First-principles data

1. Hf<sub>4</sub>AuC<sub>2</sub>S (P-6m2, no. 187), N substitutional on C, 1/8 substitution: AM05 D(E) averaged from about 0.4 eV below to about 0.4 eV above E<sub>F</sub> 0.423 states/eV per atom
2. Hf2Ti3Ge4 (P21/c): HISS D(E) averaged from about 0.4 eV below to about 0.4 eV above E<sub>F</sub> 0.446 states/eV per atom
3. Pt4S3Se5 (P3m1), +3% biaxial strain in the (0001) plane: rMGGAC D(E) averaged from about 0.4 eV below to about 0.4 eV above E<sub>F</sub> 0.186 states/eV per atom
4. TiMo<sub>3</sub>S<sub>6</sub>Te<sub>2</sub> (P3m1, no. 156): rVV10 D(E) averaged from about 0.4 eV below to about 0.4 eV above E<sub>F</sub> 0.213 states/eV per atom, VRH shear modulus G 26.82 GPa, E<sub>Hill</sub> 68.23 GPa, elastic constant C<sub>11</sub> 164.2 GPa, elastic constant C<sub>12</sub> 45.91 GPa, elastic constant C<sub>13</sub> 13.31 GPa
5. Sc2Zr2CoNiZn2 (I4mm): WC D(E) averaged from about 0.4 eV below to about 0.4 eV above E<sub>F</sub> 0.830 states/eV per atom
6. Ca<sub>2</sub>Ir<sub>2</sub>GaGe (P4mm, no. 99): GAM D(E) averaged from about 0.4 eV below to about 0.4 eV above E<sub>F</sub> 0.467 states/eV per atom
7. CaZn2Al2 (Cmme): r²SCAN D(E) averaged from about 0.4 eV below to about 0.4 eV above E<sub>F</sub> 0.323 states/eV per atom
8. CaMg<sub>4</sub>Sn<sub>3</sub> (P4/mmm, no. 123), neutral vacancy on the Mg sublattice, simulation box of 32 atoms: HSE06 D(E) averaged from about 0.4 eV below to about 0.4 eV above E<sub>F</sub> 0.186 states/eV per atom